DFT results

compound, symmetry, functional, remark, result
C11H11N3O2S, P-1, r²SCAN+rVV10, -, elastic constant (C11) 18.2 GPa; elastic constant (C12) 9.9 GPa; elastic constant (C13) 8.8 GPa; elastic constant (C22) 20.1 GPa; elastic constant (C23) 11.2 GPa; elastic constant (C33) 18.1 GPa
Sn5Pt3Mg, C2/c, DFT-r2SCAN, -, states at Fermi level with spin-orbit coupling 0.30 per eV per atom
Sr2MgPd2Al, Ibam, DFT-r2SCAN, -, states at the Fermi level per eV per atom of its element (Sr 4d) 0.53; states at the Fermi level per eV per atom of its element (Pd 4d) 0.16; states at the Fermi level per eV per atom of its element (Al 3p) 0.78
NbBa2Li3N4, C2/c, DFT-r2SCAN, -, strongest infrared line 639 cm-1; strongest infrared line's intensity 2057 km/mol; total infrared intensity 9311 km/mol; highest polar longitudinal frequency 816 cm-1
BaSrPtGe, R3m, r²SCAN+rVV10, -, absorption of a small sphere in water (400 to 700 nm) 36 μm²/μm³; absorption of a small sphere in water (700 to 1350 nm) 8.3 μm²/μm³
Ac2LiSbO6, C2/m, DFT-r2SCAN, -, energy above hull 0.0 meV/atom; cohesive energy 5.69 eV/atom; density 8.51 g/cm³; formation energy with spin-orbit coupling -2.861 eV/atom
Tm2GeAt2, P-3m1, r²SCAN+rVV10, -, distance to the next valence band 0.00 eV
K2P3, Fmmm, r²SCAN+rVV10, -, nearest neighbours (P–P) 2.15 Å; nearest neighbours (K–P) 3.32 Å
Pd4Zr2HfP4, Pm, DFT-r2SCAN, -, volume 16.8 Å³ per atom
GaSr3Ge3, Imm2, "r²SCAN, for the best-conducting or the mean polarisation", above a zero of ε1 at 1.17 eV that is too damped to count, energy of the lowest plasmon for the best-conducting or the mean polarisation 12.51 eV
In2SbTe, P4/mmm, r²SCAN+rVV10, -, elastic constant (C11) 89.4 GPa; elastic constant (C12) 52.1 GPa; elastic constant (C13) 24.7 GPa; elastic constant (C33) 117 GPa; elastic constant (C44) 23.8 GPa; elastic constant (C66) 43.5 GPa
Al2CoLa8, C2/m, DFT-r2SCAN, -, log moment slope with log volume 7.28; hydrostatic bulk modulus 39.9 GPa